First-principles data

Task: estimate the r2SCAN result for tetragonal TaRuRhGa in I$\bar{4}$m2, #119.
Answer: K$_{0}$ 250 GPa

Q: What does SCAN give for Pd2Pt2Al in I4/mmm (on the lattice of Pd2Au2Al)?
A: The mean density of states in a window of roughly ±0.2 eV centred on E$_{F}$ is 1.053 states/eV per atom.